Simulation summary

formula & space group & case & method & remark & result \\
\hline
TiSiC$_2$ & #160 & - & r2SCAN meta-GGA & - & average electron effective mass 0.82 m_e \\
BaPtF & #166 & p-type carriers & r2SCAN + spin-orbit coupling & The undoped crystal's own electrons and holes change the coefficient by 10 μV/K or more up to 10¹⁹ per cm³ at 600 K and up to 10²⁰ at 900 K, and the second set's often at heavier doping and lower temperature too. Those values, of which some even have their sign reversed, hang on the gap, and on giving electrons and holes the same relaxation time. r2SCAN usually makes a gap too narrow. HSE06 gives these bands a gap of 0.75 eV & max. power factor/τ (T = 300 K) 26 ×10¹⁰ W/(m K² s); max. power factor/τ (T = 600 K) 37 ×10¹⁰ W/(m K² s); max. power factor/τ (T = 900 K) 44 ×10¹⁰ W/(m K² s) \\